Simulation summary

Within r²SCAN+U, monoclinic HfTi3O5 (Pm, #6) is found to have a net magnetic moment of 0.00 μB per atom. Within DFT-r2SCAN, orthorhombic La2CuTiSe5 (Cmc21, #36) is found to have a net magnetic moment of 0.00 μB per atom. tetragonal Fe2B was studied in DFT (LDA), where its net magnetic moment equals 1.33 μB per atom. Experiment gives Fe2B (I4/mcm) a saturation moment per atom of 1.27 μB (0 K, absolute saturation). Within r²SCAN+U, CuNiTeO6 (P42nm) is found to have a net magnetic moment of 0.11 μB per atom. Within r²SCAN+U, orthorhombic CoFeSb4O12 (Cmmm, #65) is found to have a net magnetic moment of 0.00 μB per atom. Ra2LuNpO6 (Fm-3m) was studied in DFT-r2SCAN, where its net magnetic moment equals 0.00 μB per atom. Within DFT-r2SCAN, Fe2Be (I4/mcm) is found to have a net magnetic moment of 1.64 μB per atom. rhombohedral Fe2SiO4 (R-3, #148) was studied in r²SCAN+U, where its net magnetic moment equals 0.00 μB per atom. NpTe3 (Cmcm) was studied in r²SCAN+rVV10, where its net magnetic moment equals 0.00 μB per atom. orthorhombic Bi2S3 (Pnma, #62) was studied in HSE06+D3, where its net magnetic moment equals 0.00 μB per atom. monoclinic Li2MnSiO4(O2) (P21/m, #11) was studied in DFT-HSE06, where its net magnetic moment equals 0.00 μB per atom. Within HSE06+D3, trigonal Zn(OH)F (P-3m1, #164) is found to have a net magnetic moment of 0.00 μB per atom. tetragonal Zr2VAu (P4/mmm, #123) was studied in DFT-r2SCAN, where its net magnetic moment equals 0.00 μB per atom. Within r²SCAN+U, orthorhombic Li5NiF8 (Cmmm, #65) is found to have a net magnetic moment of 0.07 μB per atom. Within DFT-r2SCAN, monoclinic ZnAl2Se4 (C2/m, #12) is found to have a net magnetic moment of 0.00 μB per atom. orthorhombic PtCoNi14 (Amm2, #38) was studied in DFT-PBEsol, where its net magnetic moment equals 0.67 μB per atom. Within r²SCAN+rVV10, BiInTe2 (Fd-3m) is found to have a net magnetic moment of 0.00 μB per atom. Li2Ge2Te3 (R-3m) was studied in DFT-r2SCAN, where its net magnetic moment equals 0.00 μB per atom. Within AM05, LiNiPO4 (Pnma) (remark: in its own antiferromagnetic order) is found to have a net magnetic moment of 0.00 μB per atom. rock-salt LiCl (Fm-3m) was studied in r²SCAN0, where its net magnetic moment equals 0.00 μB per atom. Within DFT-r2SCAN, rhombohedral LiCuZnTe2 (R3m, #160) is found to have a net magnetic moment of 0.00 μB per atom. triclinic Y2MoO3(SeO3)3 (P-1, #2) was studied in r²SCAN+rVV10, where its net magnetic moment equals 0.00 μB per atom. hexagonal ScCr6P4 (P-6m2, #187) was studied in DFT-r2SCAN, where its net magnetic moment equals 0.00 μB per atom. orthorhombic La2Fe5B4 (Fmmm, #69) was studied in DFT-r2SCAN, where its net magnetic moment equals 0.46 μB per atom. Within r²SCAN+SOC, hexagonal Fe3Si (0001) (P63/mmc, #194) (6.1 Å thick layer) is found to have a net magnetic moment of 1.76 μB per atom. monoclinic Ca2Hf3O8 (C2/m, #12) was studied in r²SCAN0, where its net magnetic moment equals 0.00 μB per atom. Within DFT-r2SCAN, cubic Ti6Al2C (Fm-3m, #225) (remark: the magnetic order is undecided) is found to have a net magnetic moment of 0.27 μB per atom. orthorhombic MoCoPt2 (Cmcm, #63) was studied in DFT-PBEsol, where its net magnetic moment equals 0.18 μB per atom. Within DFT-r2SCAN, tetragonal Ti8CoCu3 (P4/mmm, #123) is found to have a net magnetic moment of 0.00 μB per atom. Within DFT-r2SCAN, Al6MoWCo4 (I4/mmm) (on the lattice of Ti6MoWCo4) is found to have a net magnetic moment of 0.24 μB per atom. Within DFT-r2SCAN, cubic ScNiRhIn (F-43m, #216) is found to have a net magnetic moment of 0.14 μB per atom. Within r²SCAN+rVV10, monoclinic TlCrGeSe3 (P21/m, #11) is found to have a net magnetic moment of 0.50 μB per atom.